Computed values

formula & space group & theory & magnetic moment per formula unit [μB] \\
\hline
SnHgCuAgSe4 & I-4, no. 82 & r2SCANh & 0.00 \\